NaAgZrS3 (P2_1/m, No. 11) by r2SCAN shifted to the HSE06 gap => zero-frequency electronic refractive index 2.50, ion-clamped dielectric constant 6.25, index of refraction at 589 nm 2.75, long-wavelength Δn 0.260, birefringence at a wavelength of 589 nm 0.359, direct absorption onset at α = 1 μm⁻¹ 2.42 eV
LiMnFeO4 (Imma, No. 74) by r2SCAN+U shifted to the HSE06 gap => zero-frequency electronic refractive index 2.22, ion-clamped dielectric constant 4.94, index of refraction at 589 nm 2.34, long-wavelength Δn 0.094, birefringence at a wavelength of 589 nm 0.113, direct absorption onset at α = 1 μm⁻¹ 3.57 eV
HfTe6Cl6 (Pbcm) by r2SCAN+rVV10 shifted to the HSE06 gap => zero-frequency electronic refractive index 2.75, ion-clamped dielectric constant 7.58, index of refraction at 589 nm 3.02, long-wavelength Δn 0.455, birefringence at a wavelength of 589 nm 0.473, direct absorption onset at α = 1 μm⁻¹ 1.93 eV
BaNbSbO6 (P-31c, No. 163) by r2SCAN shifted to the HSE06 gap => zero-frequency electronic refractive index 1.91, ion-clamped dielectric constant 3.64, index of refraction at 589 nm 1.95, long-wavelength Δn 0.084, birefringence at a wavelength of 589 nm 0.094, Abbe number (νd) 32
Ag5Sc2F12 (C2/m, No. 12) by r2SCAN shifted to the HSE06 gap => zero-frequency electronic refractive index 1.80, ion-clamped dielectric constant 3.26, index of refraction at 589 nm 1.81, long-wavelength Δn 0.179, birefringence at a wavelength of 589 nm 0.331, direct absorption onset at α = 1 μm⁻¹ 1.71 eV
CoFeGe2O6 (C2/c, No. 15) by r2SCAN+U shifted to the HSE06 gap => zero-frequency electronic refractive index 1.94, ion-clamped dielectric constant 3.75, index of refraction at 589 nm 1.99, long-wavelength Δn 0.054, birefringence at a wavelength of 589 nm 0.066, direct absorption onset at α = 1 μm⁻¹ 2.70 eV
Ba2CaMg3F12 (R-3m, No. 166) by r2SCAN shifted to the HSE06 gap => zero-frequency electronic refractive index 1.47, ion-clamped dielectric constant 2.15, index of refraction at 589 nm 1.47, long-wavelength Δn 0.006, birefringence at a wavelength of 589 nm 0.006, Abbe number (νd) 96
CdScF5 (C2/c, No. 15) by r2SCAN shifted to the HSE06 gap => zero-frequency electronic refractive index 1.48, ion-clamped dielectric constant 2.20, index of refraction at 589 nm 1.49, long-wavelength Δn 0.038, birefringence at a wavelength of 589 nm 0.040, Abbe number (νd) 72
Ag2Mn3Cl8 (R-3m, No. 166) by r2SCAN+U shifted to the HSE06 gap => zero-frequency electronic refractive index 1.83, ion-clamped dielectric constant 3.37, index of refraction at 589 nm 1.87, long-wavelength Δn 0.010, birefringence at a wavelength of 589 nm 0.012, Abbe number (νd) 36
Rb2HgNp3S8 (R3m, No. 160) by r2SCAN+rVV10 shifted to the HSE06 gap => zero-frequency electronic refractive index 2.19, ion-clamped dielectric constant 4.80, index of refraction at 589 nm 2.37, long-wavelength Δn 0.309, birefringence at a wavelength of 589 nm 0.447, direct absorption onset at α = 1 μm⁻¹ 2.44 eV
RbPrSe2 (R-3m) by r2SCAN+rVV10 shifted to the HSE06 gap => zero-frequency electronic refractive index 2.27, ion-clamped dielectric constant 5.15, index of refraction at 589 nm 2.43, long-wavelength Δn 0.123, birefringence at a wavelength of 589 nm 0.172, Abbe number (νd) 9.8
Rb2HfBr2F4 (I4/mmm, No. 139) by r2SCAN+rVV10 shifted to the HSE06 gap => zero-frequency electronic refractive index 1.58, ion-clamped dielectric constant 2.48, index of refraction at 589 nm 1.59, long-wavelength Δn 0.097, birefringence at a wavelength of 589 nm 0.108, Abbe number (νd) 45
Rb3Ag(SeO4)2 (P-3m1, No. 164) by r2SCAN shifted to the HSE06 gap => zero-frequency electronic refractive index 1.69, ion-clamped dielectric constant 2.86, index of refraction at 589 nm 1.71, long-wavelength Δn 0.018, birefringence at a wavelength of 589 nm 0.018, Abbe number (νd) 44
cubic Sr2NiWO6 (Fm-3m) by r2SCAN+U shifted to the HSE06 gap => zero-frequency electronic refractive index 2.13, ion-clamped dielectric constant 4.55, index of refraction at 589 nm 2.20, Abbe number (νd) 24, direct absorption onset at α = 1 μm⁻¹ 4.56 eV, calculated blueshift of the absorption onset from the bandgap 0.05 eV
CaMn(SeO4)2 (I-4m2, No. 119) by r2SCAN+U shifted to the HSE06 gap => zero-frequency electronic refractive index 1.77, ion-clamped dielectric constant 3.15, index of refraction at 589 nm 1.80, long-wavelength Δn 0.089, birefringence at a wavelength of 589 nm 0.092, Abbe number (νd) 48
ordered Ba0.5Sr0.5Te (P4/mmm, No. 123) by r2SCAN shifted to the HSE06 gap + SOC => zero-frequency electronic refractive index 2.33, ion-clamped dielectric constant 5.44, index of refraction at 589 nm 2.54, long-wavelength Δn 0.001, birefringence at a wavelength of 589 nm 0.007, direct absorption onset at α = 1 μm⁻¹ 2.53 eV
RbLa2Br7 (Cmmm) by r2SCAN+rVV10 shifted to the HSE06 gap => zero-frequency electronic refractive index 1.79, ion-clamped dielectric constant 3.20, index of refraction at 589 nm 1.83, long-wavelength Δn 0.042, birefringence at a wavelength of 589 nm 0.048, Abbe number (νd) 26
AgBiS2 (R-3m, No. 166) by r2SCAN shifted to the HSE06 gap + SOC => zero-frequency electronic refractive index 4.09, ion-clamped dielectric constant 16.7, index of refraction at 589 nm 5.10, long-wavelength Δn 0.264, birefringence at a wavelength of 589 nm 0.327, direct absorption onset at α = 1 μm⁻¹ 1.38 eV
AgAsO2 (C2) by r2SCAN shifted to the HSE06 gap => zero-frequency electronic refractive index 2.00, ion-clamped dielectric constant 3.99, index of refraction at 589 nm 2.06, long-wavelength Δn 0.110, birefringence at a wavelength of 589 nm 0.130, Abbe number (νd) 22
MnPa2S6 (Pnnm, No. 58) by r2SCAN+rVV10 shifted to the HSE06 gap => zero-frequency electronic refractive index 2.79, ion-clamped dielectric constant 7.78, index of refraction at 589 nm 3.76, long-wavelength Δn 0.170, birefringence at a wavelength of 589 nm 0.523, direct absorption onset at α = 1 μm⁻¹ 1.96 eV
KRuH2Cl8 (P-1) by r2SCAN+rVV10 shifted to the HSE06 gap => zero-frequency electronic refractive index 2.18, ion-clamped dielectric constant 4.77, index of refraction at 589 nm 3.02, long-wavelength Δn 0.155, birefringence at a wavelength of 589 nm 0.746, direct absorption onset at α = 1 μm⁻¹ 1.95 eV
ScRuH3 (Cmc2_1, No. 36) by r2SCAN shifted to the HSE06 gap => zero-frequency electronic refractive index 3.61, ion-clamped dielectric constant 13.0, index of refraction at 589 nm 4.30, long-wavelength Δn 0.206, birefringence at a wavelength of 589 nm 0.113, direct absorption onset at α = 1 μm⁻¹ 1.71 eV
BaAg2SiSeS3 (Cm) by r2SCAN shifted to the HSE06 gap => zero-frequency electronic refractive index 2.39, ion-clamped dielectric constant 5.74, index of refraction at 589 nm 2.53, long-wavelength Δn 0.161, birefringence at a wavelength of 589 nm 0.193, direct absorption onset at α = 1 μm⁻¹ 3.03 eV
CaMgBiI (R-3m, No. 166) by r2SCAN+rVV10 shifted to the HSE06 gap => zero-frequency electronic refractive index 2.67, ion-clamped dielectric constant 7.13, index of refraction at 589 nm 3.11, long-wavelength Δn 0.058, birefringence at a wavelength of 589 nm 0.214, direct absorption onset at α = 1 μm⁻¹ 2.26 eV